Calculated properties

| formula | space group | method | remark | result |
|---|---|---|---|---|
| Ir2Pd2AlAs | No. 99 | DFT-PBE | - | unit cell volume 95.78 Å³; number of atoms in the cell 6 |
| BaCoO2H | No. 123 | DFT-r2SCAN | doubtful | unit cell volume 59.48 Å³; number of formula units Z 1 |
| rock-salt ThN | - | DFT-r2SCAN | - | unit cell volume 138.2 Å³; number of atoms in the cell 8 |
| Hf3VCo4 | P4/mmm | DFT-r2SCAN | doubtful | unit cell volume (Z = 1) 119.4 Å³; volume per atom 14.93 Å³ |
| NbSi5C3Ge3 | No. 156 | PET-OMat-S (machine-learned potential) | - | unit cell volume (12 atoms) 179.9 Å³; volume per atom 14.99 Å³ |
| ZnS | No. 156 | optPBE-vdW | - | unit cell volume 980.8 Å³; number of formula units Z 24; volume per atom 20.43 Å³ |
| MgYZn2 | Fm-3m | SCAN | - | unit cell volume 309.8 Å³; number of formula units Z 4 |
| CaPt(CN)2 | No. 71 | DFT-r2SCAN | - | unit cell volume 204.2 Å³; number of formula units Z 2 |
| PbBrCl | No. 65 | rev-vdW-DF2 | - | unit cell volume 442.0 Å³; number of formula units Z 4 |
| SrMgO2 | No. 123 | DFT-r2SCAN | - | unit cell volume (Z = 1) 56.03 Å³; volume per atom 14.01 Å³ |
| CsRbF2 | No. 123 | r2SCAN+D3(BJ) | - | unit cell volume 98.69 Å³; number of formula units Z 1 |
| high quartz (SiO2) | - | SevenNet-0+D3(BJ) (machine-learned potential) | - | unit cell volume 124.6 Å³; number of formula units Z 3 |
| Sc3ZnN | No. 63 | DFT-r2SCAN | - | unit cell volume 338.2 Å³; number of formula units Z 4 |
| Ti2Se3Te | No. 187 | rev-vdW-DF2 | - | unit cell volume 276.5 Å³; number of formula units Z 2 |
| CaAgReO5 | No. 129 | DFT-r2SCAN | - | unit cell volume (16 atoms) 257.8 Å³ |
| Ge3SnC4 | No. 6 | GFN1-xTB (tight binding) | - | unit cell volume 109.1 Å³; number of formula units Z 1; volume per atom 13.63 Å³ |
| ZnFeInO4 | No. 156 | r2SCAN+U+rVV10 | - | unit cell volume 82.25 Å³; number of atoms in the cell 7 |
| KMnTe2 | No. 119 | DFT-PBE | - | unit cell volume 268.9 Å³; number of atoms in the cell 8 |
| Ti2AgAl3 | No. 65 | DFT (LDA) | - | unit cell volume 183.5 Å³; number of formula units Z 2 |
| NiTiN2 | No. 141 | DFT-r2SCAN | - | unit cell volume 146.7 Å³; number of formula units Z 4; volume per atom 9.170 Å³ |
| K2NaI3 | No. 71 | vdW-DF | - | unit cell volume 509.0 Å³; number of formula units Z 2; volume per atom 42.42 Å³ |
| HfTi4VN6 | P4/mmm | DFT-PBEsol | - | unit cell volume 115.0 Å³; number of formula units Z 1; volume per atom 9.587 Å³ |
| Cd3HgTe4 | No. 6 | PBE+D3(BJ) | - | unit cell volume 278.3 Å³; number of formula units Z 1 |
| CdMg3Te4 | No. 25 | revTPSS | - | unit cell volume 274.5 Å³; number of formula units Z 1; volume per atom 34.31 Å³ |